Computed values

We ran r²SCAN on Ni₃IrGe₂ (space group No. 26) and found that its unit cell volume (Z = 2) is 148.7 Å³ and its volume per atom is 12.39 Å³.